Compound  Space group  Method  Result
GaVMo3S8  R3m  r2SCAN + SOC  μ_orb of V (spins ∥ c) -0.017 μ_B; μ_orb of Mo (spins ∥ c) 0.001 μ_B; V orbital moment for magnetization along the a axis 0.003 μ_B; Mo orbital moment for magnetization along the a axis 0.005 μ_B
molybdenum (110)/polar orthorhombic hafnia-type zirconia (210)  -  r2SCAN+rVV10  interlayer distance at the interface 1.89 Å